Sr2Au3GaGe4 (P-4m2) | r²SCAN | average volume per atom 21.4 A^3/atom
Co2NiIrAl4 (R-3m) | r²SCAN | calculated SOC-corrected band gap 0.00 eV
Ca6AuN3 (P21/m) | r²SCAN | DOS at EF 0.32 per eV per atom
SrBiO2I (Cmcm) | r²SCAN | F_vib(50 K) 38 meV/atom | F_vib(100 K) 33 meV/atom | F_vib(200 K) 13 meV/atom | F_vib(298 K) -17 meV/atom | F_vib(600 K) -151 meV/atom | F_vib(1000 K) -386 meV/atom
Sr2Rh4GeSb3 (P-4m2) | r²SCAN | mean Bader atomic volume of strontium 18.3 Å3 | mean Bader atomic volume of rhodium 21.8 Å3 | mean Bader atomic volume of germanium 18.6 Å3 | mean Bader atomic volume of antimony 23.5 Å3
URh2Ge2 (P4/nmm) | r²SCAN | ħω_p 3.21 eV | r.m.s. Fermi speed 3.23 ×10⁵ m/s | bulk resistivity × electron mean free path 16.2 ×10⁻¹⁶ Ω m² | ħω_p,min 1.88 eV | maximum plasma frequency 3.70 eV | resistivity–mean free path product along the best axis 12.4 ×10⁻¹⁶ Ω m²
L12 Ni3In | r2SCAN + spin-orbit coupling | orbital magnetic moment of nickel with spins along the a axis 0.022 μB
CaPd5Au7 (Imm2) | r²SCAN | avg. Im ε_inter for λ from 800 to 2500 nm 37
Co5Ni4Rh (P1) | r²SCAN | dNN(Co–Co) 2.43 angstrom | distance between the nearest cobalt and nickel atoms 2.46 angstrom | distance between the nearest cobalt and rhodium atoms 2.50 angstrom
HfSiO4 (I41/amd), Nd on Hf's site | r2SCAN with HSE06 band edges (remark: further charges may be stable) | number of unpaired electrons outside 4f shells in charge state 0 1 | number of unpaired electrons outside 4f shells in charge state -1 0.00
Ca2Ir3Sn (R-3m) | r²SCAN | electronic density of states N(EF) with SO coupling 0.93 per eV per atom
TiIrZnAl (F-43m) | r²SCAN | C11 204 GPa | C12 175 GPa | C44 121 GPa
Ta3AlN (Cmcm) | r²SCAN | interband contribution to ε2 at 3 eV 16 | interband contribution to ε2 at 5 eV 8.9
pyrite-type CdS2 (Pa-3) | r²SCAN | shear modulus 26.4 GPa | modulus of elasticity 70.0 GPa | Poisson ratio (ν) 0.33 | calculated density 4.59 g/cm3 | bulk modulus under hydrostatic loading 66.9 GPa | universal anisotropy index (5G_V/GR + KV/KR − 6) 0.03
KSbF6 (P42/mcm), hole transport | HSE06 + spin-orbit coupling (remark: The holes are so heavy that they may hop rather than move in bands, which the calculation assumes) | Seebeck coefficient α for a doping density of 1e+18/cm³ at 300 K 802 uV/K | Seebeck coefficient α for a doping density of 1e+19/cm³ at 300 K 604 uV/K | Seebeck coefficient α for a doping density of 1e+20/cm³ at 300 K 406 uV/K | Seebeck coefficient α for a doping density of 1e+21/cm³ at 300 K 215 uV/K
Ca2MgSbN (P4/mmm) | HSE06 + spin-orbit coupling | σa/τ (undoped, 300 K) 0.45 ×10¹⁸ per Ω m s | σa/τ (undoped, 600 K) 1.6 ×10¹⁸ per Ω m s | σa/τ (undoped, 900 K) 2.9 ×10¹⁸ per Ω m s | intrinsic c-axis conductivity per unit relaxation time (σc/τ) at T = 300 K 0.72 ×10¹⁸ per Ω m s | intrinsic c-axis conductivity per unit relaxation time (σc/τ) at T = 600 K 2.7 ×10¹⁸ per Ω m s | intrinsic c-axis conductivity per unit relaxation time (σc/τ) at T = 900 K 5.3 ×10¹⁸ per Ω m s